Computed values

Formula & Space group & Case & Functional & Remark & Seebeck coefficient at 900 K (doping 1e+18 per cm³) [μV/K] & Seebeck coefficient at 900 K (doping 1e+19 per cm³) [μV/K] & Seebeck coefficient at 900 K (doping 1e+20 per cm³) [μV/K] & Seebeck coefficient at 900 K (doping 1e+21 per cm³) [μV/K] \\
\hline
AgSc(SeO₄)₂ & C2/m, monoclinic & holes & r2SCAN + spin-orbit coupling & The holes are so heavy that they may hop rather than move in bands, which the calculation assumes & 799 & 601 & 402 & 199 \\
NaSCN·2H2O & C2/c & electrons & HSE06 + spin-orbit coupling & - & -620 & -423 & -236 & -101 \\